DFT results

| Compound | Space group | System | Theory | Remark | Result |
|---|---|---|---|---|---|
| monoclinic LiSrSbS₃ | P2₁/c | calculated at 300 K | r²SCAN | - | frequency ω at which the normalized cumulative κL reaches 50% 37 cm⁻¹; frequency ω at which the normalized cumulative κL reaches 90% 87 cm⁻¹ |
| AgIn3As2Te2 | P-4m2 | - | r2SCAN+rVV10 | - | ratio of absorption cross-section to particle volume for a small sphere suspended in water at wavelengths of 400 to 700 nm 8.2 μm²/μm³; ratio of absorption cross-section to particle volume for a small sphere suspended in water at wavelengths of 700 to 1350 nm 1.9 μm²/μm³ |
| δ-ZnCl₂ (100)/monoclinic BiVO₄ (110) stack | - | - | r2SCAN+rVV10 | - | interfacial work of separation 0.619 J m⁻²; shortest nearest-neighbour distance across the interface 1.92 Å; interface dipole potential 1.42 eV |
| cubic YAl₄Sn | F-43m | 119Sn Mössbauer parameters | r²SCAN | - | δIS (Sn, rel. to CaSnO₃ or SnO₂) 2.56 mm/s; nuclear quadrupole splitting of Sn 0.00 mm/s |
| layered lithium niobite | - | - | DD-r2SCANH with spin-orbit coupling | - | calculated band gap Eg 2.44 eV |
| CaRhZn | Imma | - | r²SCAN | - | electric field gradient Vzz at Zn -7.82 ×10²¹ V/m²; quadrupole asymmetry parameter for zinc 0.97; magnitude of e²qQ/h at the Zn site 23.1 MHz; Zn NQR frequency ν_NQR (highest line) 6.13 MHz |
| rhombohedral LaFe₃ | R-3m | - | r²SCAN | - | fractional change in magnetic moment per fractional change in volume 0.73; bulk modulus B 79.8 GPa |
| Ga₀.₉₃₃B₀.₀₆₇P | P6₃mc | statistically disordered mixed crystal | HSE06 | - | calculated band-gap energy (incl. SOC) 2.10 eV; calculated min. direct gap 2.17 eV; calculated bandgap bowing coefficient b 1.19 eV |
| rhombohedral Ba₂Ni₂Rh | R-3m | - | r2SCAN+rVV10 | - | Drude plasma frequency 2.70 eV; vF,rms 4.07 ×10⁵ m/s; resistivity–mean free path product (ρλ) 30.0 ×10⁻¹⁶ Ω m²; lowest Drude plasma frequency 1.76 eV; maximum Drude plasma frequency 3.06 eV; product of bulk resistivity and mean free path (ρ0λ) along the optimal axis 23.8 ×10⁻¹⁶ Ω m² |
| InClF2 | P42/mnm | - | r²SCAN | - | calculated min. direct gap 3.61 eV |
| orthorhombic MnSn₂SbS₅ | Cmc2₁ | - | HSE06 | - | calculated band gap Eg 0.00 eV |
| orthorhombic Ba₂YInS₅ | Cmc2₁ | - | r2SCAN and r2SCAN+rVV10 | - | na 2.349; refractive index for light polarized along the b axis 2.296; n (E ∥ c) 2.285 |
| orthorhombic Na₂S₅ (disodium pentasulfide) | Pnma | - | r2SCAN shifted to the HSE06 gap | - | RI (long-wavelength limit) 2.09; high-frequency dielectric constant 4.36; real refractive index (589 nm) 2.20; static electronic birefringence 0.263; birefringence Δn at 589 nm 0.342; Abbe's number 11 |
| monoclinic Ga₄AlSb₅ | Cm | -1.6% biaxial strain parallel to (11-20) | PET-MAD-S 1.6 (machine-learned potential) | - | strain-induced change in total energy 4.929 meV atom⁻¹; ⟨σ∥⟩ (tension positive) -1.732 GPa |
| La4CoAg | P21/m | - | r²SCAN | - | number of electrons in occupied 4d states per Ag atom 9.7; DOS-weighted average of E − EF over occupied Ag 4d states -5.14 eV |
| hexagonal HfTi₂B₆ | P6/mmm | - | r²SCAN | - | formation energy per atom -1.10 eV per atom |
| orthorhombic LaAu₆In | Pmm2 | - | HSE06 | - | calculated band gap Eg 0.00 eV |
| hexagonal ErHg₃ | P6₃/mmc | - | r²SCAN | - | minimum erbium–mercury bond distance d_min 3.10 Å |
| Rh3Pb2Se2 | R-3m | - | r²SCAN | - | bulk resistivity at room temperature 87.0 μΩ cm |
| tetragonal YAgOSe | P4/nmm | - | r²SCAN | - | static dielectric constant κ 26.4 |
| orthorhombic MgIrP | Pnma | (100) slab, film 6.4 angstroms in thickness | r²SCAN | - | surface energy γ 1.23 J m⁻² |
| Ge2LaNbO6 | R3 | - | r²SCAN | doubtful | harmonic mean of the directional hole effective masses 2.089 m₀ |
| CaSb10O10S6 | C2/c | - | r²SCAN | - | electric field gradient Vzz at Ca 1.97 ×10²¹ V/m²; quadrupole asymmetry parameter for calcium 0.68; magnitude of e²qQ/h at the Ca site 1.94 MHz; Ca NQR frequency ν_NQR (highest line) 0.395 MHz |
| orthorhombic SnTe (tin monotelluride) | Pnma | - | r2SCAN+rVV10 | - | calculated monolayer band gap 0.92 eV; calculated minimum direct band gap of the monolayer 0.94 eV; calculated monolayer band gap with spin-orbit coupling 0.77 eV |